DFT results

formula, symmetry, method, remark, result
Ba₂MnO₃, "Pnma, no. 62", r2SCAN+U, -, unit-cell volume 425.3 Å³; number of atoms in the cell 24; volume per atom 17.72 Å³
Zn₄S₃Se, "P3m1, no. 156", SevenNet-l3i5 (machine-learned potential), -, volume of the unit cell (8 atoms) 169.0 Å³
InGa₅Bi₆, "P3m1, no. 156", PBEsol, -, cell volume V (Z = 1) 393.7 Å³
Ag₂ZnSnS₃Se, "Cm, no. 8", r2SCAN0, -, volume of the conventional unit cell (Z = 2) 377.1 Å³
HfMoN₂, "P6̄m2, no. 187", r²SCAN, -, unit cell volume (Z = 1) 43.11 Å³
NbZrSTe₃, "P3m1, no. 156", r2SCAN+rVV10, -, unit-cell volume (Z = 1) 160.4 Å³
magnesium fluorozirconate, "R3̄, no. 148", r²SCAN, -, "unit cell volume (hexagonal axes, 24 atoms) 380.0 Å³"
Ni₄HgSb, "C2/m, no. 12", SOGGA11, -, cell volume V 179.0 Å³; number of atoms in the cell 12
La2Rh2In, Cmce, SevenNet-l3i5 (machine-learned potential), doubtful: it relaxed to a cell whose proportions differ from the given one's by over 8%, conventional cell volume 477.2 Å³; number of atoms in the cell 20
BiCu₂Br₆, "C2/m, no. 12", r2SCAN+rVV10, -, cell volume (18 atoms) 536.2 Å³
YCu2ScTeSe3, P3m1, HSE06, -, unit cell volume 189.9 Å³; number of formula units Z 1
Ca5PaN5, C2/m, r²SCAN, -, unit cell volume 367.6 Å³; number of atoms in the cell 22
magnesium sulphide, "R3m, no. 160", PET-OMAD-S (machine-learned potential), -, "unit-cell volume (hexagonal axes, Z = 15) 676.3 Å³"
ScSeO, "Cmce, no. 64", LDA, -, volume of the conventional unit cell (Z = 8) 353.4 Å³; volume per atom 14.73 Å³
SnReTe₄, "P6̄m2, no. 187", rev-vdW-DF2, -, unit-cell volume (6 atoms) 170.0 Å³
Rb₂NaNbTe₄, "I4̄2m, no. 121", r2SCAN+rVV10, -, volume of the unit cell (Z = 2) 600.6 Å³
CdZnSe₂, "P3m1, no. 156", PBEsol, -, volume of the conventional unit cell (12 atoms) 302.1 Å³
copper germanium telluride, "Cm, no. 8", optPBE-vdW, -, conventional cell volume 338.5 Å³; number of atoms in the cell 12; volume per atom 28.21 Å³
TlBa₂Cd₂V₃O₁₂, "I4₁/acd, no. 142", r²SCAN, -, volume of the unit cell 2445 Å³; number of atoms in the cell 160
Pd₃Ag₃Sn₂, "Pmm2, no. 25", PBE, -, cell volume 141.9 Å³; number of formula units Z 1
CdHg₂ZnTe₄, "Amm2, no. 38", HISS, -, volume of the conventional unit cell 528.7 Å³; number of formula units Z 2; volume per atom 33.04 Å³
Ba₄Ag₃F₁₁, "Immm, no. 71", r2SCAN+rVV10, -, volume of the conventional unit cell (Z = 2) 601.9 Å³
Ag₂VCO₂F₆, "P1̄, no. 2", r2SCANh, -, conventional cell volume (Z = 1) 187.8 Å³
RuNiSi₄, "R3̄m, no. 166", PBE, -, volume of the conventional unit cell (hexagonal axes) 258.5 Å³; number of formula units Z 3